PtV<sub>2</sub>C (space group R-3m) by r²SCAN => permittivity at 633 nm (ε1) -7.8, permittivity at 633 nm (ε2) 30
rhombohedral GeTe(11-20) on a rhombohedral BaGeF<sub>6</sub>(01-12) substrate by r²SCAN+rVV10 => work of separation 0.26 J/m², shortest distance across 2.33 Å, interface dipole -0.01 eV
La2AuGe3 (space group C2/m) by r²SCAN => interband ε2 (3 eV) 17, interband ε2 (5 eV) 8.9
Ni<sub>5</sub>MnSb (space group P4/mmm) by r²SCAN => sizes of spin moments (with spin-orbit coupling, Mn) 3.59 μB, net spin moment (with spin-orbit coupling) 5.55 μB per formula unit
MoMn<sub>2</sub>Ge (space group I4/mmm) by r²SCAN+rVV10 => volume 14 Å³ per atom
LaO glass (atomic ratio La:O = 40:60), H<sub>O</sub>, site-averaged, electron reservoir at the VBM and atomic reservoirs of H<sub>2</sub> and O<sub>2</sub> molecules by r²SCAN (remark: the same calculation in HSE06 failed its lab check; a learned potential made the glass) => formation energy (charge +1) 1.92 eV, formation energy (charge 0) 5.35 eV, formation energy (charge -1) 8.65 eV
Ir<sub>2</sub>NbScSb<sub>2</sub> (space group Pmn2<sub>1</sub>) by HSE06+SOC => undoped Seebeck coefficient (600 K) -22 μV/K, undoped Seebeck coefficient (900 K) -42 μV/K
WRb<sub>2</sub>O<sub>4</sub> (space group C2/m), O<sub>i</sub> by HSE06 => transition level above valence band (+1/0) 0.34 eV, transition level below conduction band (+1/0) 5.84 eV, transition level above valence band (0/-1) 3.57 eV, transition level below conduction band (0/-1) 2.60 eV, transition level above valence band (-1/-2) 4.88 eV, transition level below conduction band (-1/-2) 1.30 eV
AlIn<sub>7</sub>As<sub>8</sub> (space group F-43m) by r²SCAN+SOC (remark: The undoped crystal's own electrons and holes change the coefficient by 10 μV/K or more up to 10¹⁸ per cm³ at 600 K and up to 10¹⁹ at 900 K, and the second set's often at heavier doping and lower temperature too. Those values, of which some even have their sign reversed, hang on the gap, and on giving electrons and holes the same relaxation time. r2SCAN usually makes a gap too narrow. HSE06 gives these bands a gap of 0.63 eV) => undoped conductivity over relaxation time (300 K) 0.0024 ×10¹⁸ per Ω m s, undoped conductivity over relaxation time (600 K) 0.14 ×10¹⁸ per Ω m s, undoped conductivity over relaxation time (900 K) 0.61 ×10¹⁸ per Ω m s
CsLiCl2 (space group C2/c) by r²SCAN+rVV10 => shear modulus 8.2 GPa, Young's modulus 21.4 GPa, Poisson ratio 0.30, density 3.03 g/cm³, hydrostatic bulk modulus 17.0 GPa, universal anisotropy index 1.5
Mg<sub>3</sub>LaAs<sub>3</sub> (space group Pnma) by r²SCAN => electron effective mass 0.42 electron masses
AlCsTe<sub>3</sub> (space group P2<sub>1</sub>/c), neutral Vac<sub>Al</sub> by r²SCAN => change of the net moment by a vacancy 1 μB